Within the study of adsorption in HSE06 (starting from r2SCAN's structures), RbBaVSe4(001) (Pnma, No. 62) (slab: large) is found to have a DFT-HSE06 adsorption energy of atomic hydrogen of 0.13 eV.